Task: estimate the r²SCAN+rVV10 result for rhombohedral Na2TlAcBr6 [R3, no. 146].
Answer: E_hull 81 meV atom⁻¹, cohesive energy 3.53 eV per atom, density ρ 4.65 g cm⁻³ and formation energy with SOC -1.774 eV per atom

Q: What does r²SCAN+rVV10 give for orthorhombic NaSrAs [Pnma, no. 62]?
A: The E_hull is 8 meV atom⁻¹, the cohesive energy is 3.11 eV per atom and the density ρ is 3.83 g cm⁻³.

When RhSbS (pyrite type, P213) is measured, the density is 7.79 g/cm³ (298 K, ordered, X-ray density).
Task: estimate the r2SCAN result for orthorhombic RhSbS [Pmn2_1, no. 31].
Answer: E_hull 24 meV atom⁻¹, cohesive energy 4.30 eV per atom, density ρ 7.37 g cm⁻³ and formation energy with SOC -0.647 eV per atom

Task: estimate the r2SCAN result for SrCa2WO6 [R-3].
Answer: E_hull 98 meV atom⁻¹, cohesive energy 6.06 eV per atom, density ρ 5.23 g cm⁻³ and formation energy with SOC -2.960 eV per atom

Q: What does r2SCAN give for tetragonal Ca2SnO4 (calcium orthostannate) [P4_2/ncm, no. 138]?
A: The E_hull is 74 meV atom⁻¹, the cohesive energy is 5.34 eV per atom, the density ρ is 4.60 g cm⁻³ and the formation energy with SOC is -2.654 eV per atom.

Task: estimate the r2SCAN result for tetragonal KNa4CuO2S [P4/mmm, no. 123].
Answer: E_hull 24 meV atom⁻¹, cohesive energy 3.20 eV per atom and density ρ 2.40 g cm⁻³

Q: What does r²SCAN+rVV10 give for triclinic C16H18RuS2 [P-1, no. 2]?
A: The E_hull is 157 meV atom⁻¹, the cohesive energy is 4.88 eV per atom and the density ρ is 1.81 g cm⁻³.

Task: estimate the r2SCAN result for triclinic Ba9Ta2(N3)N9 [P-1, no. 2].
Answer: E_hull 44 meV atom⁻¹, cohesive energy 4.95 eV per atom, density ρ 6.06 g cm⁻³ and formation energy with SOC -0.960 eV per atom

Q: What does r2SCAN give for monoclinic Ba2GdBiO6 [C2/m, no. 12]?
A: The E_hull is 0.0 meV atom⁻¹, the cohesive energy is 5.37 eV per atom, the density ρ is 7.57 g cm⁻³ and the formation energy with SOC is -2.585 eV per atom.

Task: estimate the r2SCAN result for trigonal K2Mg2Si2O7 [P-31m, no. 162].
Answer: E_hull 12 meV atom⁻¹, cohesive energy 5.46 eV per atom and density ρ 3.33 g cm⁻³

Task: estimate the r²SCAN+U+rVV10 result for monoclinic WOF3 [C2/m, no. 12].
Answer: E_hull 0.0 meV atom⁻¹ and density ρ 6.90 g cm⁻³

Task: estimate the r²SCAN+rVV10 result for tetragonal FrNaS [P4/nmm, no. 129].
Answer: E_hull 0.0 meV atom⁻¹, density ρ 5.02 g cm⁻³ and formation energy with SOC -1.280 eV per atom

Q: What does r²SCAN+rVV10 give for NbS2F2 [P-1]?
A: The E_hull is 14 meV atom⁻¹, the cohesive energy is 5.01 eV per atom and the density ρ is 3.91 g cm⁻³.

Task: estimate the r2SCAN result for Ca2ThPuN4 [P2/m].
Answer: E_hull 20 meV atom⁻¹, cohesive energy 5.59 eV per atom, density ρ 7.95 g cm⁻³ and formation energy with SOC -1.549 eV per atom

Q: What does r2SCAN give for LiCa2InO4 [P2/m]?
A: The E_hull is 57 meV atom⁻¹, the cohesive energy is 4.97 eV per atom and the density ρ is 4.50 g cm⁻³.

Task: estimate the r²SCAN+rVV10 result for monoclinic RbYTiS4 [P2_1/m, no. 11].
Answer: E_hull 40 meV atom⁻¹, cohesive energy 5.06 eV per atom and density ρ 3.13 g cm⁻³

Q: What does r2SCAN give for monoclinic KBC3F5 [P2_1/c, no. 14]?
A: The E_hull is 348 meV atom⁻¹, the cohesive energy is 5.28 eV per atom and the density ρ is 2.38 g cm⁻³.

Q: What does r2SCAN give for monoclinic CaMn2Bi2 [P2_1/m, no. 11]?
A: The E_hull is 33 meV atom⁻¹, the cohesive energy is 3.01 eV per atom, the density ρ is 7.12 g cm⁻³ and the formation energy with SOC is -0.360 eV per atom.

Q: What does r²SCAN+rVV10 give for NaPb2NpTe4 [P2/m]?
A: The E_hull is 34 meV atom⁻¹, the cohesive energy is 3.66 eV per atom, the density ρ is 7.36 g cm⁻³ and the formation energy with SOC is -0.799 eV per atom.

Task: estimate the r²SCAN+rVV10 result for orthorhombic Fr3InBi2 [Ibam, no. 72].
Answer: E_hull 20 meV atom⁻¹, density ρ 6.59 g cm⁻³ and formation energy with SOC -0.489 eV per atom

Task: estimate the r²SCAN+rVV10 result for monoclinic C3H16N2O8P2 [C2/c, no. 15].
Answer: E_hull 39 meV atom⁻¹, cohesive energy 4.23 eV per atom and density ρ 1.86 g cm⁻³

Task: estimate the r²SCAN+rVV10 result for C8H7N3 [P21/c].
Answer: E_hull 224 meV atom⁻¹, cohesive energy 5.10 eV per atom and density ρ 1.46 g cm⁻³

Q: What does r2SCAN give for monoclinic RaSrGdBiO6 [C2/c, no. 15]?
A: The E_hull is 27 meV atom⁻¹, the cohesive energy is 5.24 eV per atom, the density ρ is 8.06 g cm⁻³ and the formation energy with SOC is -2.527 eV per atom.

Task: estimate the r²SCAN+rVV10 result for Sr2SiSe4 [Ama2].
Answer: E_hull 10 meV atom⁻¹, cohesive energy 4.40 eV per atom and density ρ 4.36 g cm⁻³

Task: estimate the r²SCAN+rVV10 result for monoclinic CsCaBiO3 [P2_1/m, no. 11].
Answer: E_hull 75 meV atom⁻¹, cohesive energy 4.37 eV per atom, density ρ 5.42 g cm⁻³ and formation energy with SOC -1.964 eV per atom

Task: estimate the r2SCAN result for rhombohedral Li3Tl(NO3)4 [R32, no. 155].
Answer: E_hull 38 meV atom⁻¹, cohesive energy 3.88 eV per atom, density ρ 3.43 g cm⁻³ and formation energy with SOC -0.872 eV per atom

Q: What does r²SCAN+U give for triclinic Gd2CuPo2O6(SO4)2 [P-1, no. 2]?
A: The E_hull is 0.0 meV atom⁻¹, the density ρ is 6.28 g cm⁻³ and the formation energy with SOC is -1.985 eV per atom.

Task: estimate the r²SCAN+rVV10 result for orthorhombic BiNpCl2F6 [Pmmn, no. 59].
Answer: E_hull 110 meV atom⁻¹, cohesive energy 4.32 eV per atom, density ρ 5.56 g cm⁻³ and formation energy with SOC -2.757 eV per atom

Task: estimate the r2SCAN result for rhombohedral TlInO2 [R-3m, no. 166].
Answer: E_hull 70 meV atom⁻¹, cohesive energy 3.88 eV per atom, density ρ 9.43 g cm⁻³ and formation energy with SOC -1.300 eV per atom

Task: estimate the r2SCAN result for orthorhombic LaBi2TaO7 [Imma, no. 74].
Answer: E_hull 80 meV atom⁻¹, cohesive energy 5.73 eV per atom, density ρ 8.57 g cm⁻³ and formation energy with SOC -2.329 eV per atom

Experiment gives Cs2GeF6 (Fm-3m) a density of 4.1 g/cm³ (298 K).
Task: estimate the r2SCAN result for cubic Cs2GeF6 (cesium hexafluorogermanate) [Fm-3m, no. 225].
Answer: E_hull 0.0 meV atom⁻¹, cohesive energy 4.19 eV per atom and density ρ 4.15 g cm⁻³

Q: What does r²SCAN+U give for monoclinic ZnMnF4 [C2/c, no. 15]?
A: The E_hull is 50 meV atom⁻¹ and the density ρ is 4.68 g cm⁻³.